Computed values

HSE06 predicts that tetragonal Cu2BeGeSe4 (I-4, tetragonal) has a calculated band gap of 1.4 eV.
r2SCAN gives cubic Cs2ZnRu(CN)6 (Fm-3m, cubic) a bulk modulus of 62 GPa.
r2SCAN gives orthorhombic Y3AgN (Imma, orthorhombic) a CIELAB lightness L* of 68, a CIELAB a* (+ red, − green) of 0.00, a b* (CIELAB color) of -1 and a CIE 1976 a,b chroma of 1.
r2SCAN gives monoclinic PdAgGa3 (C2/m, monoclinic) a hyperbolic bandwidth of 0.00 eV and an absorptive part ε2 of the interband dielectric function averaged from 800 to 2500 nm of 52.
evGW@r2SCAN gives KAlSe2 (I-42d) (at 2 GPa) a calculated band gap of 4.9 eV.
r2SCAN gives tetragonal BaZn2Si2 (I4/mmm, tetragonal) a ħω_p of 3.9 eV, a root-mean-square Fermi velocity of 0.86 ×10⁶ m/s, a logarithmic moment ωln of the Eliashberg function of 18 meV, a λ-weighted rms phonon frequency √⟨ω²⟩ of 23 meV, an Eliashberg function moment 2∫ω α²F(ω) dω of 160 meV² and a median phonon energy weighted by α²F(ω)/ω of 17 meV.
PBEsol predicts that substitutional As on the S site (As_S) (next to 3 Re) in rhombohedral Re3SnS4Te4 (R3m, rhombohedral) (1 out of 16) has a N(E) within ~0.4 eV of EF of 0.415 states/eV per atom.
r2SCAN gives monoclinic Cu2In2S3Te (C2, monoclinic) ([100]–[010] shear strain: +3.6%) a lowest zone-center optical phonon frequency (negative if imaginary) of 64.92 cm-1.
r2SCAN gives orthorhombic YTi (Pbcm, orthorhombic) (remark: The state that began with all its spins parallel has lost its moments, and lies 41 meV per spin above this order in r2SCAN, which is far less than parallel spins do in the model. So its spins don't follow the model, and none of these values can be relied on) a Weiss temperature of -382 K, a width of the magnon spectrum of 511 meV, a spin-wave velocity vsw (maximum) of 180 km/s and a spin-wave velocity along the slowest direction of 84 km/s.
r2SCAN predicts that rhombohedral Sc2Ni3Zn2 (R-3m, rhombohedral) has a volume-normalized absorption cross section of a small nanosphere in water (400–700 nm) of 17 μm²/μm³ and a volume-normalized absorption cross section of a small nanosphere in water (700–1350 nm) of 7.2 μm²/μm³.
r2SCAN gives orthorhombic Sr2PdGa5 (Cmcm, orthorhombic) a hyperbolic bandwidth of 0.00 eV and an absorptive part ε2 of the interband dielectric function averaged from 800 to 2500 nm of 48.
r2SCAN predicts that hexagonal RbAg2Au3 (P6/mmm, hexagonal) has a shear modulus of 25 GPa and a Young's modulus of 67 GPa.
r2SCAN predicts that cubic Sc2TcCu (Fm-3m, cubic) has a cell volume per atom of 17 Å3/atom.
r2SCAN predicts that a pair made of a Mo vacancy and substitutional Se on the S site (V_Mo–Se_S) in 2H-MoS2 (P63/mmc, hexagonal) has a pairing energy (positive if bound) for (Se_S-V_Mo) (q = 0) formed from Se_S (q = 0) + V_Mo (q = 0) of 0.21 eV, a pairing energy (positive if bound) for (Se_S-V_Mo) (q = -1) formed from Se_S (q = 0) + V_Mo (q = -1) of 0.21 eV and a pairing energy (positive if bound) for (Se_S-V_Mo) (q = -2) formed from Se_S (q = 0) + V_Mo (q = -2) of 0.15 eV.
PBEsol gives Al2In2PAs3 (C2/m) a heat of formation of -0.1 eV/atom.
r2SCAN gives the (1 0 0) tetragonal Bi2CuO4 surface (I4cm, tetragonal) (outermost layer half a layer of Cu, subsurface O) a displacement of surface copper atoms away from the middle of the slab of -1.16 Å.
r2SCAN gives Sc6NiSn2 (P-62m) a plasma energy ħω_p of 3.09 eV, an RMS Fermi velocity of 3.48 ×10⁵ m/s, a product of electrical resistivity ρ and carrier mean free path λ of 19.5 ×10⁻¹⁶ Ω m², a lowest free-carrier plasma energy of 1.47 eV, a maximum plasma energy ħω_p of 4.93 eV and a ρλ along the most favorable axis of 8.14 ×10⁻¹⁶ Ω m².
r2SCAN gives monoclinic Y8Zn2S (C2/m, monoclinic) a density of states at the Fermi level of 0.55 per eV per atom.
r2SCAN+rVV10 gives the (1 1 0) vacancy-ordered double perovskite Rb2PtI6 surface (outermost layer 2 I, subsurface Rb2PtI2, from the bulk band edges) a surface electron affinity of 5.5 eV.
r2SCAN predicts that Ti3Rh2Pt2 (C2/m) has a CIELAB lightness L* of 79, a CIELAB a* (+ red, − green) of 0.00, a b* (CIELAB color) of -1 and a CIE 1976 a,b chroma of 1.
r2SCAN predicts that hexagonal SnTa3S8 (P63mc, hexagonal) has an imaginary dielectric function ε2 (interband only) at 3 eV of 6.8 and an imaginary dielectric function ε2 (interband only) at 5 eV of 5.3.
PBEsol+SOC gives C15 HfW2 (Fd-3m) an electron–phonon coupling constant λ of 0.20, a percentage of the electron-phonon coupling constant λ from the three lowest branches of 17 %, a superconducting transition temperature of 0.00 K, an anisotropic superconducting transition temperature of 0.00 K, a phonon-enhanced Sommerfeld coefficient of 3.5 mJ/(K² mol of formula units) and a total DOS at the Fermi level (both spins) of 0.42 per eV per atom.
r2SCAN gives monoclinic LiNb3O8 (C2/c, monoclinic) (300 K) a cubic-to-harmonic force ratio in percent at classical thermal displacements of 14, a 4ph percentage of the scattering rate of heat-carrying modes of 14 and a percentage of lattice thermal conductivity from wave-like tunnelling of 25.
HSE06+SOC predicts that valence-band holes in rhombohedral ScInO3 (R-3, rhombohedral) has a S at carrier concentration 1e+19 cm⁻³ and T = 300 K of 579 μV/K, a S at carrier concentration 1e+20 cm⁻³ and T = 300 K of 382 μV/K and a S at carrier concentration 1e+21 cm⁻³ and T = 300 K of 195 μV/K.
r2SCAN+SOC gives monoclinic Pd3Bi2S2 (C2/m, monoclinic) (remark: The undoped crystal's own electrons and holes change the coefficient by 10 μV/K or more up to 10²¹ per cm³ at 300 K, up to 10²¹ at 600 K and up to 10²¹ at 900 K, and the second set's often at heavier doping and lower temperature too. Those values, of which some even have their sign reversed, hang on the overlap, and on giving electrons and holes the same relaxation time. r2SCAN can close a real gap. HSE06 gives these bands no gap) an intrinsic σ/τ along the most conductive axis at room temperature of 230 ×10¹⁸ per Ω m s, an intrinsic σ/τ along the most conductive axis at 600 K of 220 ×10¹⁸ per Ω m s, an intrinsic σ/τ along the most conductive axis at 900 K of 210 ×10¹⁸ per Ω m s, an undoped σ/τ along the second-best conducting axis at room temperature of 160 ×10¹⁸ per Ω m s, an undoped σ/τ along the second-best conducting axis at 600 K of 160 ×10¹⁸ per Ω m s and an undoped σ/τ along the second-best conducting axis at 900 K of 150 ×10¹⁸ per Ω m s.
HSE06 gives trigonal HfNi2As2 (P-3m1, trigonal) a N(E) within ~0.2 eV of EF of 0.355 states/eV per atom, an elastic tensor component C11 of 252.3 GPa, an elastic tensor component C12 of 134.7 GPa, an elastic tensor component C13 of 93.33 GPa, an elastic tensor component C33 of 237.1 GPa and an elastic tensor component C44 of -1.32 GPa.
r2SCAN gives monoclinic CaY5Se6 (C2/m, monoclinic) an imaginary dielectric function ε2 (interband only) at 0.5 eV of 57, an imaginary dielectric function ε2 (interband only) at 0.75 eV of 11, an imaginary dielectric function ε2 (interband only) at 1 eV of 4.3, an imaginary dielectric function ε2 (interband only) at 1.25 eV of 2.5, an imaginary dielectric function ε2 (interband only) at 1.5 eV of 1.9 and an imaginary dielectric function ε2 (interband only) at 2 eV of 1.3.
r2SCAN gives rhombohedral Ag6HfF12 (R-3, rhombohedral) a bulk modulus of 60 GPa.
r2SCAN with HSE06 band edges gives an interstitial Cr atom (Cr_i) in α-Si3N4 (P31c, trigonal) (growth conditions giving the lowest defect formation energy) (remark: further charges may be stable) a formation energy at the VBM for charge state +3 of -2.44 eV, a formation energy at the VBM for charge state +2 of -2.37 eV, a formation energy at the VBM for charge state +1 of -0.31 eV, a formation energy at the VBM for charge state 0 of 5.12 eV, a formation energy at the VBM for charge state -1 of 10.55 eV and a formation energy at the VBM for charge state -2 of 15.76 eV.
r2SCAN gives CaZnGa3 (I-4m2) a temperature coefficient of resistance (TCR) at room temperature of 0.35 % per K, a 77 K resistivity of 2.3 μΩ-cm, a 8 nm wire resistivity at room temperature along the best of three axes of 28 μΩ-cm, a 300 K current-weighted mean free path of conduction electrons of 15 nm, a Drude lifetime τD at room temperature of 14 fs and an electronic thermal conductivity κe at room temperature estimated using the Wiedemann-Franz law of 55 W/(m K).
HSE12s gives A15 Mo3Pt (Pm-3n, cubic) a calculated band gap of 0.0 eV. Experiment gives it a band gap of 0 eV (A15, a metal, no gap).
r2SCAN+SOC predicts that tetragonal K3Ca2H7 (I4/mmm, tetragonal) has a valence-band spin-splitting energy of 0.00 meV, a valence-band spin-splitting coefficient α of 0.00 eV Å, a conduction-electron spin splitting of 0.00 meV and a coefficient α of the linear-in-k spin splitting in the conduction band of 0.00 eV Å.